Q: What does PBEsol give for tetragonal PbTi2ZrS6 [P4/mmm]?
A: The unit cell volume (Z = 1) is 194.3 Å³.

Q: What does r2SCAN give for BaSnF6 [R-3]?
A: The unit cell volume (hexagonal axes, Z = 3) is 350.6 Å³.

Task: estimate the PBEsol result for SrYAgSe3 [C2/m].
Answer: unit cell volume 603.2 Å³, number of formula units Z 4 and volume per atom 25.13 Å³

Q: What does r2SCAN give for tetragonal Ta5Si3?
A: The unit cell volume is 505.3 Å³, the number of formula units Z is 4 and the volume per atom is 15.79 Å³.

Task: estimate the PBEsol result for orthorhombic SnCd2ZnO4 [Imma].
Answer: unit cell volume 422.9 Å³, number of atoms in the cell 32 and volume per atom 13.22 Å³

Task: estimate the PET-OMat-S (machine-learned potential) result for NbVC [P3m1].
Answer: unit cell volume 37.88 Å³ and number of atoms in the cell 3

Task: estimate the PBEsol+D3(BJ) result for monoclinic AsSeCl [P21/m].
Answer: unit cell volume 134.5 Å³, number of atoms in the cell 6 and volume per atom 22.41 Å³

Task: estimate the PET-MAD-S 1.6 (machine-learned potential) result for monoclinic Al2B2N3P [Cm].
Answer: unit cell volume (16 atoms) 177.9 Å³

Q: What does r2SCAN give for rhombohedral La2FeZnO6 [R-3]?
A: The unit cell volume (hexagonal axes) is 358.1 Å³ and the number of atoms in the cell is 30.

Task: estimate the LDA result for orthorhombic Pb3Si5 [Amm2].
Answer: unit cell volume (16 atoms) 402.1 Å³ and volume per atom 25.13 Å³

Task: estimate the r2SCAN result for VMnP [Pnma].
Answer: unit cell volume (Z = 4) 143.4 Å³ and volume per atom 11.95 Å³

Q: What does r2SCAN give for orthorhombic LaNb8O14 [Pbam]?
A: The unit cell volume is 564.0 Å³ and the number of atoms in the cell is 46.

Task: estimate the rSCAN result for tetragonal WTaC2 [P4/mmm].
Answer: unit cell volume 42.78 Å³ and number of atoms in the cell 4

Q: What does PBEsol give for Sc4Zn3CuSn4 [Imm2]?
A: The unit cell volume is 455.9 Å³, the number of atoms in the cell is 24 and the volume per atom is 19.00 Å³.

Q: What does r2SCAN give for Y3Pd2AuIn3 [P-62m]?
A: The unit cell volume (9 atoms) is 199.1 Å³.

Task: estimate the MACE-MPA-0 (machine-learned potential) result for Zr6AlGaN2 [Amm2].
Answer: unit cell volume 343.2 Å³ and number of formula units Z 2

Q: What does PET-OMat-S (machine-learned potential) give for cubic Mn3Rh [Pm-3m]?
A: The unit cell volume (Z = 1) is 51.20 Å³ and the volume per atom is 12.80 Å³.

Q: What does r2SCAN give for tetragonal Ga4Si [I4/m]?
A: The unit cell volume is 175.2 Å³ and the number of atoms in the cell is 10.

Q: What does r2SCAN+rVV10 give for TiCo [Cmcm]?
A: The unit cell volume (Z = 8) is 206.8 Å³.

Q: What does HISS give for orthorhombic Lu2ZnNi2 [Immm]?
A: The unit cell volume is 174.8 Å³ and the number of formula units Z is 2.

Q: What does LDA give for cubic InN [F-43m]?
A: The unit cell volume (8 atoms) is 119.9 Å³.

Q: What does HSE06 give for NbMoAl10 [P312]?
A: The unit cell volume (Z = 1) is 187.2 Å³.

Task: estimate the BLYP result for tetragonal LaZn2HgSi [I4mm].
Answer: unit cell volume 213.9 Å³ and number of formula units Z 2

Task: estimate the PBEsol result for orthorhombic GeSiCSn [Pmn21].
Answer: unit cell volume 134.4 Å³ and number of atoms in the cell 8